Within r²SCAN, Hf₆NbSn₂ in P-62m (remark: metallic, and in good metals electrons carry most of the heat) is found to have a Pugh's ratio B/G of 2.20, a P-wave velocity V_P of 3.92 km/s, a S-wave velocity V_S of 2.08 km/s, an average speed of sound of 2.33 km/s, a Debye temperature θ_D of 247 K and a glass limit of κ_lat of 0.57 W/mK.
CdZn₂(PO₄)₂ in P-1 was studied in r²SCAN, where its number of 4d electrons per cadmium atom in filled states equals 9.9, its centre of gravity of the occupied Cd 4d states with respect to the top of the valence band equals -6.66 eV, its number of 3d electrons per zinc atom in filled states equals 10, its centre of gravity of the occupied Zn 3d states with respect to the top of the valence band equals -4.08 eV, its number of 3p electrons per phosphorus atom in filled states equals 1.0 and its centre of gravity of the occupied P 3p states with respect to the top of the valence band equals -5.29 eV.
Rh₄Zn₃Ga in P4/mmm was studied in r²SCAN, where its real part of the dielectric function at 633 nm equals 0.54 and its imaginary part of the dielectric constant at a wavelength of 633 nm equals 14.
Cs4NpF10 in I4/m was studied in r²SCAN, where its m*_h,∥c equals 17 m_0.
La₆C₂O₂N in C2/m was studied in r²SCAN, where its volume dependence of the magnetic moment, ∂ln m/∂ln V equals 0.77 and its bulk modulus equals 85.0 GPa.
the Ni2In-type MnCoSi(0001) surface was studied in r²SCAN, where its specific surface energy equals 1.48 J m⁻².
Within r²SCAN, the (10-12) surface of Ti2NbC3 in P-3m1 is found to have a specific surface energy of 1.61 J m⁻².
Within r²SCAN, ordered Hf₀.₅Zr₀.₅As in P-3m1 is found to have a shear elastic modulus of 71.4 GPa, a modulus of elasticity in tension of 181 GPa, a transverse contraction ratio of 0.27, a calculated density of 8.65 g cm⁻³, a bulk modulus of 130 GPa and an A_U of 0.93.
Within HSE, Y₂ZnTiO₆ in R3 is found to have a calculated minimum direct band gap of 5.27 eV and a calculated electronic band gap E_g with SOC included of 5.13 eV.
Within r²SCAN, TaRhAl₂ in P4/mmm is found to have an Al-site V_zz of -1.16 ×10²¹ V/m², a quadrupole asymmetry parameter for aluminum of 0.00, a modulus of the aluminum nuclear quadrupole coupling e²Qq/h of 4.11 MHz and a highest nuclear quadrupole resonance frequency of aluminum of 1.23 MHz.
FrAs₂ in C2/m was studied in r2SCAN+rVV10, where its ΔE(VB1–VB2) equals 0.78 eV.
amorphous Si62Al22Ca16 oxide was studied in r2SCAN+rVV10 (remark: a learned potential made the glass; this method failed its lab check; its conductivities tend to be low), where its Allen–Feldman thermal conductivity κ_AF at T = 600 K equals 1.11 W/mK.